Computed values

When Ti2MnAl (Pmma) is calculated with r2SCAN, the magnetic moment is 0.00 μB/formula unit.
When triclinic K$_2$PtCr$_9$S$_{16}$ (P-1, triclinic) is calculated with r2SCAN, the net magnetic moment is 0.00 μB per formula unit.
When tetragonal Hf$_2$Nb$_5$Te$_2$ (I4/mmm, tetragonal) is calculated with r2SCAN+rVV10, the total magnetic moment is 0.00 μB per formula unit.
When tetragonal RaLaV$_2$O$_6$ (P4/nmm, tetragonal) is calculated with r2SCAN+U, the total spin moment per formula unit is 0.00 μB.
When monoclinic KAl$_2$SbO$_6$ (Cm, monoclinic) is calculated with r2SCAN, the magnetic moment per formula unit is 0.00 μB.
When monoclinic KMn$_4$O$_8$ (C2/m, monoclinic) is calculated with r2SCAN, the total spin moment is 12.99 μB/formula unit.
When hexagonal Re$_5$B$_6$ (P6$_3$/mmc, hexagonal) is calculated with PBEsol, the total magnetic moment per formula unit is 0.00 μB.
When orthorhombic MnNi$_5$ (Amm2, orthorhombic) is calculated with r2SCAN+rVV10, the total magnetic moment is 7.17 μB per formula unit.